compound; symmetry; theory; remark; v_drift (electrons, F = 100 kV/cm) [10⁷ cm/s]
SiSe; Cmc21; ensemble Monte Carlo (on r²SCAN's valleys corrected by HSE06); with imaginary phonons left out; 0.76